First-principles data

According to r²SCAN, CuFeNiRh (space group F4̄3m, No. 216) has a minimum iron–nickel bond distance d_min of 2.51 Å, a minimum iron–rhodium bond distance d_min of 2.51 Å and a minimum nickel–copper bond distance d_min of 2.51 Å.
At the r²SCAN+rVV10 level, Ba2Zr6PCl17 (space group I4/m) shows a minimum zirconium–phosphorus bond distance d_min of 2.39 Å, a minimum zirconium–chlorine bond distance d_min of 2.57 Å and a minimum barium–chlorine bond distance d_min of 3.20 Å.
According to r²SCAN, CrIr₆Rh₃ (space group P2₁/m, No. 11) has a minimum chromium–iridium bond distance d_min of 2.64 Å, a first-neighbor distance r(Ir–Ir) of 2.64 Å and a minimum rhodium–iridium bond distance d_min of 2.68 Å.
At the r²SCAN+rVV10 level, I₇Sb₃Se (space group P3m1, No. 156) shows a minimum antimony–selenium bond distance d_min of 2.77 Å and a minimum antimony–iodine bond distance d_min of 3.03 Å.